Q: What does VASP (mBJ) give for GaSb under −1.2% strain?
A: The second-order radiative rate coefficient B is 1.47 10⁻¹⁰ cm³/s, the log10 of the direct Auger recombination coefficient for electrons is -31.29 cm⁶/s and the height of the lowest side valley (X or L) is 0.0794 eV.